Calculated properties

RbGeVBr6 (P312) was studied in r2SCAN+U+rVV10, where its average volume per atom equals 34 Å³ per atom.

Within r2SCAN+U, weberite-type CrMgAg2F7 is found to have a modulus of elasticity in shear of 29.5 GPa, a Young's modulus of 79.0 GPa, a Poisson's ratio ν of 0.34, a density ρ of 4.94 g cm⁻³, a bulk modulus −V(∂P/∂V) of 80.8 GPa and an elastic anisotropy index Aᵁ of 0.15.

Within r²SCAN, Pt9MnGe2 (P4/mmm, no. 123) is found to have a mean Bader basin volume V_Bader of Mn of 9.6 Å³, a mean Bader basin volume V_Bader of Pt of 16.5 Å³ and a mean Bader basin volume V_Bader of Ge of 11.9 Å³.

K5HF4 (R-3m, no. 166) was studied in HSE06, where its formation energy equals -2.3 eV per atom.